Simulation summary

compound	symmetry	functional	remark	ΔE_mix vs. C2/m Ba2Ag2Se3 and C2/m Sr2Ag2Se3 [meV per atom]
monoclinic BaSrAg2Se3	No. 8	r2SCAN+D3(BJ)-ATM	doubtful: it includes the strain energy of another functional's geometry	9.058